First-principles data

Compound & Symmetry & Functional & Result \\
\hline
NbPdP$_{8}$ & P$\bar{3}$1c, trigonal & DFT (PBEsol) & unit cell volume (20 atoms) 310.4 Å³ \\
TlNiGaF$_{6}$ & P312, trigonal & DFT (r2SCAN) & unit cell volume 143.2 Å³; number of formula units Z 1; volume per atom 15.92 Å³ \\
SrLiP & P$\bar{6}$m2, hexagonal & rMS-RPBEl & unit cell volume (3 atoms) 69.72 Å³ \\
CaCo2O4 & P21/m & DFT (PBEsol) & unit cell volume 147.1 Å³; number of atoms in the cell 14 \\